DFT results

crystal & symmetry & functional & result \\
\hline
Mo2N3Nb & #164 & MACE-MPA-0 (machine-learned potential) & conventional cell volume 123.6 Å³; number of atoms in the cell 12 \\
CuGd2KSe4 & #63 & r2SCAN+rVV10 & conventional cell volume (32 atoms) 823.0 Å³ \\
CaGePt2Ti & #119 & DFT-PBEsol & conventional cell volume (Z = 2) 186.4 Å³ \\
ordered Mg0.5Zn0.5Te & #156 & DFT-r2SCAN & conventional cell volume (4 atoms) 124.5 Å³ \\
GeAs2S2Te2 & I-4m2 & PET-OMat-S (machine-learned potential) & conventional cell volume (14 atoms) 335.4 Å³ \\
AlCl6Cs2Na & #225 & r2SCAN+rVV10 & conventional cell volume (40 atoms) 1057 Å³ \\
Na2S & #160 & r2SCAN+rVV10 & conventional cell volume (hexagonal axes, 27 atoms) 595.6 Å³ \\
skutterudite RhSb3 & - & optB86b-vdW & conventional cell volume (32 atoms) 810.2 Å³; volume per atom 25.32 Å³ \\
Cl2LiRb & #63 & r2SCAN+rVV10 & conventional cell volume 416.6 Å³; number of formula units Z 4 \\
BaIn6 & #65 & DFT-r2SCAN & conventional cell volume (14 atoms) 416.8 Å³ \\
C2K2O5 & #1 & DFT-r2SCAN & conventional cell volume (9 atoms) 141.8 Å³ \\
HfO3Sr & #99 & DFT-PBE & conventional cell volume (Z = 1) 71.92 Å³ \\
white tin (Sn) & - & PET-OMat-S (machine-learned potential) & conventional cell volume (4 atoms) 113.9 Å³ \\
CaMg & #62 & DFT-PBEsol & conventional cell volume 242.7 Å³; number of atoms in the cell 8; volume per atom 30.33 Å³ \\
ScIrSi3 & I4mm & DFT-PBE & conventional cell volume (Z = 2) 165.5 Å³ \\
CaNi2P2 & #139 & r2SCAN+rVV10 & conventional cell volume 139.6 Å³; number of atoms in the cell 10 \\